{"compound": "BaAc2MnS5", "space_group": "I4/mcm", "method": "r2SCAN+rVV10", "magnitude of e²qQ/h at the Mn site [MHz]": 24.0, "frequency of the uppermost Mn NQR line [MHz]": 7.19, "electric field gradient Vzz at Ac [×10²¹ V/m²]": -11.4, "η of the EFG at Ac": 0.27}
{"compound": "CaMgAuAl", "space_group": "Cmc21", "method": "r²SCAN", "magnitude of e²qQ/h at the Mg site [MHz]": 4.84, "frequency of the uppermost Mg NQR line [MHz]": 1.42, "electric field gradient Vzz at Al [×10²¹ V/m²]": 1.17, "η of the EFG at Al": 0.71, "magnitude of e²qQ/h at the Al site [MHz]": 4.15, "frequency of the uppermost Al NQR line [MHz]": 1.15}
{"compound": "ordered In0.5Al0.5F2", "space_group": "I4/mcm", "method": "r²SCAN", "magnitude of e²qQ/h at the Al site [MHz]": 7.38, "frequency of the uppermost Al NQR line [MHz]": 2.21}
{"compound": "intermetallic SrIrGaAl3", "space_group": "Pmma", "method": "r²SCAN", "magnitude of e²qQ/h at the Ga site [MHz]": 5.03, "frequency of the uppermost Ga NQR line [MHz]": 2.65}
{"compound": "NiSrPN", "space_group": "P4/nmm", "method": "r²SCAN", "magnitude of e²qQ/h at the Ni site [MHz]": 4.16, "frequency of the uppermost Ni NQR line [MHz]": 2.08, "electric field gradient Vzz at P [×10²¹ V/m²]": -0.63, "η of the EFG at P": 0.00, "electric field gradient Vzz at N [×10²¹ V/m²]": 2.20, "η of the EFG at N": 0.00}
{"compound": "Ti2Pd3Cu3", "space_group": "R32", "method": "r²SCAN", "magnitude of e²qQ/h at the Pd site [MHz]": 61.8, "frequency of the uppermost Pd NQR line [MHz]": 17.0, "electric field gradient Vzz at Cu [×10²¹ V/m²]": -4.05, "η of the EFG at Cu": 0.24, "magnitude of e²qQ/h at the Cu site [MHz]": 21.5, "frequency of the uppermost Cu NQR line [MHz]": 10.9}
{"compound": "EuOBr (europium oxybromide)", "space_group": "P4/nmm", "method": "r2SCAN+rVV10", "magnitude of e²qQ/h at the Br site [MHz]": 48.6, "frequency of the uppermost Br NQR line [MHz]": 24.3}
{"compound": "copper magnesium vanadium oxide (CuMg2V2O8)", "space_group": "P2_1/c", "method": "r²SCAN", "magnitude of e²qQ/h at the Mg site [MHz]": 2.96, "frequency of the uppermost Mg NQR line [MHz]": 0.820, "electric field gradient Vzz at V [×10²¹ V/m²]": 1.21, "η of the EFG at V": 0.97, "magnitude of e²qQ/h at the V site [MHz]": 1.52, "frequency of the uppermost V NQR line [MHz]": 0.292}
{"compound": "lithium manganese nitride (Li2MnN2)", "space_group": "P-3m1", "method": "r²SCAN", "magnitude of e²qQ/h at the Mn site [MHz]": 1.76, "frequency of the uppermost Mn NQR line [MHz]": 0.527, "electric field gradient Vzz at N [×10²¹ V/m²]": -0.44, "η of the EFG at N": 0.17, "magnitude of e²qQ/h at the N site [MHz]": 0.219, "frequency of the uppermost N NQR line [MHz]": 0.173}
{"compound": "UOIBr", "space_group": "Pc", "method": "r2SCAN+rVV10", "magnitude of e²qQ/h at the I site [MHz]": 240, "frequency of the uppermost I NQR line [MHz]": 71.0, "electric field gradient Vzz at Br [×10²¹ V/m²]": 7.93, "η of the EFG at Br": 0.27, "magnitude of e²qQ/h at the Br site [MHz]": 59.2, "frequency of the uppermost Br NQR line [MHz]": 30.0}
{"compound": "CuGdBaSe2S", "space_group": "Cmcm", "method": "r2SCAN+rVV10", "magnitude of e²qQ/h at the Gd site [MHz]": 112, "frequency of the uppermost Gd NQR line [MHz]": 59.8, "electric field gradient Vzz at Cu [×10²¹ V/m²]": -0.53, "η of the EFG at Cu": 0.50, "magnitude of e²qQ/h at the Cu site [MHz]": 2.84, "frequency of the uppermost Cu NQR line [MHz]": 1.48}
{"compound": "sodium lithium molybdenum oxide (NaLiMoO4)", "space_group": "Cmcm", "method": "r²SCAN", "magnitude of e²qQ/h at the Li site [MHz]": 0.197, "frequency of the uppermost Li NQR line [MHz]": 0.099, "electric field gradient Vzz at Mo [×10²¹ V/m²]": 6.10, "η of the EFG at Mo": 0.58, "magnitude of e²qQ/h at the Mo site [MHz]": 3.25, "frequency of the uppermost Mo NQR line [MHz]": 0.921}
{"compound": "NiNa2IO6", "space_group": "C2/m", "method": "r²SCAN", "magnitude of e²qQ/h at the Ni site [MHz]": 11.7, "frequency of the uppermost Ni NQR line [MHz]": 5.85, "electric field gradient Vzz at I [×10²¹ V/m²]": 0.74, "η of the EFG at I": 0.44, "magnitude of e²qQ/h at the I site [MHz]": 12.4, "frequency of the uppermost I NQR line [MHz]": 3.59}
{"compound": "Gd2Zn(SO4)2(TeO3)2", "space_group": "P-1", "method": "r²SCAN", "magnitude of e²qQ/h at the S site [MHz]": 3.05, "frequency of the uppermost S NQR line [MHz]": 1.63}
{"compound": "Cs2ZnTe2", "space_group": "Ibam", "method": "r2SCAN+rVV10", "magnitude of e²qQ/h at the Zn site [MHz]": 2.47, "frequency of the uppermost Zn NQR line [MHz]": 0.654, "electric field gradient Vzz at Te [×10²¹ V/m²]": -21.3, "η of the EFG at Te": 0.29}
{"compound": "LaSrSi4N7", "space_group": "P6_3mc", "method": "r²SCAN", "magnitude of e²qQ/h at the La site [MHz]": 27.3, "frequency of the uppermost La NQR line [MHz]": 5.84}
{"compound": "InCm2SbO7", "space_group": "Imma", "method": "r²SCAN", "magnitude of e²qQ/h at the Sb site [MHz]": 155, "frequency of the uppermost Sb NQR line [MHz]": 45.6}
{"compound": "intermetallic CaMgPd2Al2", "space_group": "P-3m1", "method": "r²SCAN", "magnitude of e²qQ/h at the Mg site [MHz]": 4.32, "frequency of the uppermost Mg NQR line [MHz]": 1.30, "electric field gradient Vzz at Pd [×10²¹ V/m²]": 3.13, "η of the EFG at Pd": 0.00, "magnitude of e²qQ/h at the Pd site [MHz]": 49.9, "frequency of the uppermost Pd NQR line [MHz]": 15.0}
{"compound": "magnesium palladium antimonide (MgPd6Sb2)", "space_group": "C2/m", "method": "r²SCAN", "magnitude of e²qQ/h at the Sb site [MHz]": 61.4, "frequency of the uppermost Sb NQR line [MHz]": 17.4}
{"compound": "Hg2GeS", "space_group": "R3m", "method": "r2SCAN+rVV10", "magnitude of e²qQ/h at the S site [MHz]": 2.75, "frequency of the uppermost S NQR line [MHz]": 1.38}
{"compound": "BaTiS3", "space_group": "P21/m", "method": "r2SCAN+rVV10", "magnitude of e²qQ/h at the Ti site [MHz]": 10.3, "frequency of the uppermost Ti NQR line [MHz]": 2.11}
{"compound": "KPuBr6", "space_group": "R-3", "method": "r2SCAN+U", "magnitude of e²qQ/h at the Br site [MHz]": 153, "frequency of the uppermost Br NQR line [MHz]": 76.7}
{"compound": "zirconium copper oxide (Zr3CuO)", "space_group": "Cmcm", "method": "r²SCAN", "magnitude of e²qQ/h at the O site [MHz]": 0.378, "frequency of the uppermost O NQR line [MHz]": 0.101}
{"compound": "cesium lithium neptunium oxide (Cs2LiNp3O12)", "space_group": "R-3m", "method": "r²SCAN", "magnitude of e²qQ/h at the Li site [MHz]": 0.020, "frequency of the uppermost Li NQR line [MHz]": 0.010, "electric field gradient Vzz at Np [×10²¹ V/m²]": 115, "η of the EFG at Np": 0.16}